| formula | space group | system | theory | remark | result |
|---|---|---|---|---|---|
| amorphous Sn0.39Hf0.21In0.2Mg0.2O1.7 | - | - | r2SCAN with HSE06's shift | a learned potential made the glass | calculated optical band gap (Tauc) 3.085 eV; refractive index at a wavelength of 633 nm 2.025 |
| SrYPt2P2 | P-3m1 | - | r²SCAN | - | Vzz at the P nucleus -4.29 ×10²¹ V/m²; asymmetry parameter η of the P EFG tensor 0.00 |
| Zr3Fe3Ga2Si | P-62m | - | r²SCAN | - | bulk elastic modulus 125 GPa |
| β-Gd2Mo3O12 | P-42_1m | - | r²SCAN | - | rigidity modulus 31 GPa; Young's modulus (Y) 79 GPa |
| B-Ta2O5 | C2/c | Na on Ta's site, in the growth that favours it most | r2SCAN with HSE06 band edges | - | defect formation energy at mid-gap 4.18 eV |
| Sc4RhZn3 | P4/mmm | - | r²SCAN | - | imaginary part of the interband dielectric function at 3 eV 10; imaginary part of the interband dielectric function at 5 eV 9.8 |
| In4GeS3 | Pmmn | - | r2SCAN+rVV10 | - | plasma energy ħω_p 3.64 eV; RMS Fermi velocity 8.11 ×10⁵ m/s; λ × ρ0 31.2 ×10⁻¹⁶ Ω m²; lowest plasma frequency ωp 2.43 eV; maximum plasma energy ħω_p 5.05 eV; ρ × λ (best axis) 16.6 ×10⁻¹⁶ Ω m² |
| Si3Ge7 | I-4m2 | - | r²SCAN | - | electron effective mass m* 0.28 m_0 |
| NpH2F4 | P2/m | - | r2SCAN+rVV10 | - | E_hull 113 meV atom⁻¹; cohesive energy 4.66 eV/atom; density ρ 4.96 g cm⁻³; formation energy with SOC -2.778 eV/atom |
| C13H20ClN3O2 | P-1 | - | r²SCAN | - | electronic band gap at the r2SCAN level without SOC 3.21 eV |
| ZnAl2TeSe3 | P1 | at 300 K | r2SCAN+rVV10 | - | lattice contribution to the thermal conductivity parallel to a 7.9 W/mK; κL,b 7.9 W/mK; lattice thermal conductivity κl in the c direction 9.4 W/mK |
| CdSnP2(100) (I-42d)/ZnSe(100) (F-43m) junction, fit 2 | - | - | r2SCAN+rVV10 with dielectric-dependent hybrid r2SCAN band edges | not checked against measurements | VBO (CdSnP2 relative to ZnSe) 0.35 eV; CBO (CdSnP2 relative to ZnSe) -1.11 eV |
| α-Ge | - | substitutional Br dopant, in the growth that favours it most | r2SCAN with HSE06 band edges | further charges may be stable | formation energy at the VBM for charge state +3 3.89 eV; formation energy at the VBM for charge state +2 3.43 eV; formation energy at the VBM for charge state +1 3.45 eV; formation energy at the VBM for charge state 0 3.81 eV; formation energy at the VBM for charge state -1 4.20 eV |
| Na2TiAlTe4 | P-3m1 | 1 + 1 superlattice | DFT-LDA | - | electronic density of states near the Fermi level (within about 0.4 eV) 0.434 states/eV per atom; spin polarization ratio near the Fermi energy 43.42 %; highest spin moment of any atom 0.711 Bohr magnetons |
| CaYAl3O7 | Cmm2 | - | r²SCAN | has imaginary modes | ε(0) 11.7 |
| LiGeBO4 | I-4 | Mn dopant on a Li site, in the growth that favours it most | r2SCAN with HSE06 band edges | further charges may be stable | formation energy at the VBM for charge state +3 -4.72 eV; formation energy at the VBM for charge state +2 -4.80 eV; formation energy at the VBM for charge state +1 -3.29 eV; formation energy at the VBM for charge state 0 2.41 eV; formation energy at the VBM for charge state -1 7.02 eV |
| Ag5Ga2Sn | Immm | - | r²SCAN | - | density of states at the Fermi level with spin-orbit coupling 0.31 per eV per atom |
| SmAuGe (0001) surface | P6_3mc | outermost layer a half-occupied layer of Sm, subsurface Ge | r²SCAN | - | electron work function 2.27 eV |
| CsCe2Se5 | Cmcm | - | r2SCAN+rVV10 | - | D(EF) 1.01 per eV per atom |
| Co2AlB2 (0 1 0) surface | Cmmm | outermost layer a half-occupied layer of Al, subsurface Co | r²SCAN | - | isotropic surface stress f (tensile positive) 1.6 N/m |
| VMoSi3C5 | P3m1 | - | SCAN+rVV10 | - | volume per atom 11.0 Å³/atom |
| ScPdPtGa (1 0 0) surface | F-43m | outermost layer a half-occupied layer of PdPt, subsurface ScGa | r²SCAN | - | mean specific surface energy 1.61 J/m²; mean direction-averaged surface stress (tensile positive) 1.5 N/m |
| Cs3PmHo2S6 | C2/m | - | r2SCAN+rVV10 | 4f levels left out | calculated minimum direct band gap 2.70 eV |
| CaAu2Si2 | I4/mmm | - | GGA-PBEsol | - | lowest optical phonon frequency at Γ (imaginary shown as negative) 54.35 1/cm |